Calculated properties

We ran r²SCAN on the cerium sulfide CeS in Fm3̄m, No. 225 and found that its absorptive part of the interband relative permittivity at 0.5 eV is 37, its absorptive part of the interband relative permittivity at 0.75 eV is 38, its absorptive part of the interband relative permittivity at 1 eV is 19, its absorptive part of the interband relative permittivity at 1.25 eV is 14, its absorptive part of the interband relative permittivity at 1.5 eV is 6.5 and its absorptive part of the interband relative permittivity at 2 eV is 9.3.
When the Ca-Ni-Ag compound CaNiAg in Imma, No. 74 is calculated with r²SCAN, the absorptive part of the interband relative permittivity at 0.5 eV is 68, the absorptive part of the interband relative permittivity at 0.75 eV is 61, the absorptive part of the interband relative permittivity at 1 eV is 40, the absorptive part of the interband relative permittivity at 1.25 eV is 29, the absorptive part of the interband relative permittivity at 1.5 eV is 22 and the absorptive part of the interband relative permittivity at 2 eV is 17.
When the lanthanum platinum germanide La₂Pt₃Ge in Fmmm, No. 69 is calculated with r²SCAN, the absorptive part of the interband relative permittivity at 3 eV is 15 and the absorptive part of the interband relative permittivity at 5 eV is 8.5.
When the Sr-Ag compound Sr₂Ag₁₇ in R3̄m, No. 166 is calculated with r²SCAN, the absorptive part of the interband relative permittivity at 3 eV is 1.3 and the absorptive part of the interband relative permittivity at 5 eV is 4.4.
When YRhAl3 in Pnma is calculated with r²SCAN, the absorptive part of the interband relative permittivity at 3 eV is 12 and the absorptive part of the interband relative permittivity at 5 eV is 8.9.
We ran r²SCAN on HfTiMo14 in Cmmm and found that its absorptive part of the interband relative permittivity at 0.5 eV is 65, its absorptive part of the interband relative permittivity at 0.75 eV is 43, its absorptive part of the interband relative permittivity at 1 eV is 42, its absorptive part of the interband relative permittivity at 1.25 eV is 40, its absorptive part of the interband relative permittivity at 1.5 eV is 34 and its absorptive part of the interband relative permittivity at 2 eV is 29.
We ran r²SCAN on the scandium vanadium carbide ScVC₂ in P6₃/mmc, No. 194 and found that its absorptive part of the interband relative permittivity at 0.5 eV is 38, its absorptive part of the interband relative permittivity at 0.75 eV is 33, its absorptive part of the interband relative permittivity at 1 eV is 22, its absorptive part of the interband relative permittivity at 1.25 eV is 16, its absorptive part of the interband relative permittivity at 1.5 eV is 12 and its absorptive part of the interband relative permittivity at 2 eV is 9.8.
We ran r²SCAN on the Ca-Zn-Al compound Ca₂Zn₁₅Al₂ in R3̄m, No. 166 and found that its absorptive part of the interband relative permittivity at 0.5 eV is 127, its absorptive part of the interband relative permittivity at 0.75 eV is 75, its absorptive part of the interband relative permittivity at 1 eV is 49, its absorptive part of the interband relative permittivity at 1.25 eV is 44, its absorptive part of the interband relative permittivity at 1.5 eV is 41 and its absorptive part of the interband relative permittivity at 2 eV is 41.
We ran r²SCAN on BaIn3Ga in Cmcm and found that its absorptive part of the interband relative permittivity at 0.5 eV is 52, its absorptive part of the interband relative permittivity at 0.75 eV is 27, its absorptive part of the interband relative permittivity at 1 eV is 25, its absorptive part of the interband relative permittivity at 1.25 eV is 28, its absorptive part of the interband relative permittivity at 1.5 eV is 29 and its absorptive part of the interband relative permittivity at 2 eV is 25.
When the platinum zinc silicide Pt₂ZnSi₂ in C2/m, No. 12 is calculated with r²SCAN, the absorptive part of the interband relative permittivity at 0.5 eV is 8.9, the absorptive part of the interband relative permittivity at 0.75 eV is 9.6, the absorptive part of the interband relative permittivity at 1 eV is 13, the absorptive part of the interband relative permittivity at 1.25 eV is 12, the absorptive part of the interband relative permittivity at 1.5 eV is 12 and the absorptive part of the interband relative permittivity at 2 eV is 20.
We ran r2SCAN+rVV10 on Sr2YHfAs4 in P2/m and found that its absorptive part of the interband relative permittivity at 0.5 eV is 14, its absorptive part of the interband relative permittivity at 0.75 eV is 16, its absorptive part of the interband relative permittivity at 1 eV is 7.9, its absorptive part of the interband relative permittivity at 1.25 eV is 12, its absorptive part of the interband relative permittivity at 1.5 eV is 11 and its absorptive part of the interband relative permittivity at 2 eV is 8.8.
When Y2Pd4Al3 in Cmce is calculated with r²SCAN, the absorptive part of the interband relative permittivity at 3 eV is 10 and the absorptive part of the interband relative permittivity at 5 eV is 7.4.
When the yttrium indium carbide Y₇In₃C₂ in Cmmm, No. 65 is calculated with r²SCAN, the absorptive part of the interband relative permittivity at 0.5 eV is 16, the absorptive part of the interband relative permittivity at 0.75 eV is 14, the absorptive part of the interband relative permittivity at 1 eV is 16, the absorptive part of the interband relative permittivity at 1.25 eV is 18, the absorptive part of the interband relative permittivity at 1.5 eV is 19 and the absorptive part of the interband relative permittivity at 2 eV is 21.
When the Pd-Cu-Ag compound Pd₂CuAg₆ in C2/m, No. 12 is calculated with r²SCAN, the absorptive part of the interband relative permittivity at 0.5 eV is 27, the absorptive part of the interband relative permittivity at 0.75 eV is 13, the absorptive part of the interband relative permittivity at 1 eV is 11, the absorptive part of the interband relative permittivity at 1.25 eV is 11, the absorptive part of the interband relative permittivity at 1.5 eV is 11 and the absorptive part of the interband relative permittivity at 2 eV is 10.
When the Sr-Zn compound SrZn₁₁ in I4₁/amd, No. 141 is calculated with r²SCAN, the absorptive part of the interband relative permittivity at 0.5 eV is 53, the absorptive part of the interband relative permittivity at 0.75 eV is 56, the absorptive part of the interband relative permittivity at 1 eV is 53, the absorptive part of the interband relative permittivity at 1.25 eV is 57, the absorptive part of the interband relative permittivity at 1.5 eV is 60 and the absorptive part of the interband relative permittivity at 2 eV is 46.
When the Au-Sn compound Au₈Sn in Immm, No. 71 is calculated with r²SCAN, the absorptive part of the interband relative permittivity at 0.5 eV is 131, the absorptive part of the interband relative permittivity at 0.75 eV is 66, the absorptive part of the interband relative permittivity at 1 eV is 30, the absorptive part of the interband relative permittivity at 1.25 eV is 14, the absorptive part of the interband relative permittivity at 1.5 eV is 10 and the absorptive part of the interband relative permittivity at 2 eV is 6.9.
We ran r²SCAN on LaPt2AuSi in P4/nmm and found that its absorptive part of the interband relative permittivity at 3 eV is 12 and its absorptive part of the interband relative permittivity at 5 eV is 8.0.
When the zirconium silver boride ZrAgB in Cmcm, No. 63 is calculated with r²SCAN, the absorptive part of the interband relative permittivity at 0.5 eV is 25, the absorptive part of the interband relative permittivity at 0.75 eV is 21, the absorptive part of the interband relative permittivity at 1 eV is 23, the absorptive part of the interband relative permittivity at 1.25 eV is 27, the absorptive part of the interband relative permittivity at 1.5 eV is 24 and the absorptive part of the interband relative permittivity at 2 eV is 16.
We ran r2SCAN+rVV10 on ScTeS in Cmcm and found that its absorptive part of the interband relative permittivity at 3 eV is 6.0 and its absorptive part of the interband relative permittivity at 5 eV is 7.3.
When the Sc-Zr-Fe compound ScZrFe₂ in Fm3̄m, No. 225 is calculated with r²SCAN, the absorptive part of the interband relative permittivity at 0.5 eV is 37, the absorptive part of the interband relative permittivity at 0.75 eV is 30, the absorptive part of the interband relative permittivity at 1 eV is 29, the absorptive part of the interband relative permittivity at 1.25 eV is 39, the absorptive part of the interband relative permittivity at 1.5 eV is 37 and the absorptive part of the interband relative permittivity at 2 eV is 25.
When the V-Ir compound VIr₅ in Cmmm, No. 65 is calculated with r²SCAN, the absorptive part of the interband relative permittivity at 0.5 eV is 149, the absorptive part of the interband relative permittivity at 0.75 eV is 119, the absorptive part of the interband relative permittivity at 1 eV is 83, the absorptive part of the interband relative permittivity at 1.25 eV is 72, the absorptive part of the interband relative permittivity at 1.5 eV is 54 and the absorptive part of the interband relative permittivity at 2 eV is 43.
When the calcium iridium antimonide Ca₂Ir₂Sb in C2/c, No. 15 is calculated with r²SCAN, the absorptive part of the interband relative permittivity at 0.5 eV is 35, the absorptive part of the interband relative permittivity at 0.75 eV is 24, the absorptive part of the interband relative permittivity at 1 eV is 19, the absorptive part of the interband relative permittivity at 1.25 eV is 16, the absorptive part of the interband relative permittivity at 1.5 eV is 18 and the absorptive part of the interband relative permittivity at 2 eV is 14.
When the Ca-Rh-Sn compound Ca₃Rh₄Sn₄ in I4̄3m, No. 217 is calculated with r²SCAN, the absorptive part of the interband relative permittivity at 0.5 eV is 70, the absorptive part of the interband relative permittivity at 0.75 eV is 49, the absorptive part of the interband relative permittivity at 1 eV is 30, the absorptive part of the interband relative permittivity at 1.25 eV is 16, the absorptive part of the interband relative permittivity at 1.5 eV is 14 and the absorptive part of the interband relative permittivity at 2 eV is 13.
When the Zr-Ni-Rh-Zn compound ZrNiRhZn in F4̄3m, No. 216 is calculated with r²SCAN, the absorptive part of the interband relative permittivity at 0.5 eV is 55, the absorptive part of the interband relative permittivity at 0.75 eV is 33, the absorptive part of the interband relative permittivity at 1 eV is 28, the absorptive part of the interband relative permittivity at 1.25 eV is 17, the absorptive part of the interband relative permittivity at 1.5 eV is 13 and the absorptive part of the interband relative permittivity at 2 eV is 12.
We ran r²SCAN on the titanium zinc silicide Ti₂Zn₅Si in Pbam, No. 55 and found that its absorptive part of the interband relative permittivity at 3 eV is 11 and its absorptive part of the interband relative permittivity at 5 eV is 18.
We ran r²SCAN on the Pd-Cu-Ag-Au compound Pd₂Cu₂AgAu₂ in C2/m, No. 12 and found that its absorptive part of the interband relative permittivity at 3 eV is 9.4 and its absorptive part of the interband relative permittivity at 5 eV is 4.8.
We ran r²SCAN on the lanthanum rhodium arsenide LaRhAs in P6₃/mmc, No. 194 and found that its absorptive part of the interband relative permittivity at 0.5 eV is 32, its absorptive part of the interband relative permittivity at 0.75 eV is 24, its absorptive part of the interband relative permittivity at 1 eV is 21, its absorptive part of the interband relative permittivity at 1.25 eV is 19, its absorptive part of the interband relative permittivity at 1.5 eV is 15 and its absorptive part of the interband relative permittivity at 2 eV is 12.
We ran r²SCAN on Ba3CaPd in Pm-3m and found that its absorptive part of the interband relative permittivity at 0.5 eV is 34, its absorptive part of the interband relative permittivity at 0.75 eV is 43, its absorptive part of the interband relative permittivity at 1 eV is 22, its absorptive part of the interband relative permittivity at 1.25 eV is 21, its absorptive part of the interband relative permittivity at 1.5 eV is 12 and its absorptive part of the interband relative permittivity at 2 eV is 6.6.
We ran r²SCAN on the Zr-Rh-Zn compound Zr₂RhZn in P4/mmm, No. 123 and found that its absorptive part of the interband relative permittivity at 0.5 eV is 29, its absorptive part of the interband relative permittivity at 0.75 eV is 30, its absorptive part of the interband relative permittivity at 1 eV is 45, its absorptive part of the interband relative permittivity at 1.25 eV is 32, its absorptive part of the interband relative permittivity at 1.5 eV is 22 and its absorptive part of the interband relative permittivity at 2 eV is 19.
We ran r²SCAN on the niobium cobalt boride Nb₂CoB₂ in Immm, No. 71 and found that its absorptive part of the interband relative permittivity at 3 eV is 17 and its absorptive part of the interband relative permittivity at 5 eV is 12.
When the vanadium germanide V₇Ge in Pm3̄, No. 200 is calculated with r²SCAN, the absorptive part of the interband relative permittivity at 0.5 eV is 117, the absorptive part of the interband relative permittivity at 0.75 eV is 97, the absorptive part of the interband relative permittivity at 1 eV is 73, the absorptive part of the interband relative permittivity at 1.25 eV is 48, the absorptive part of the interband relative permittivity at 1.5 eV is 34 and the absorptive part of the interband relative permittivity at 2 eV is 31.
We ran r²SCAN on HfS in P63/mmc and found that its absorptive part of the interband relative permittivity at 0.5 eV is 39, its absorptive part of the interband relative permittivity at 0.75 eV is 36, its absorptive part of the interband relative permittivity at 1 eV is 32, its absorptive part of the interband relative permittivity at 1.25 eV is 27, its absorptive part of the interband relative permittivity at 1.5 eV is 23 and its absorptive part of the interband relative permittivity at 2 eV is 19.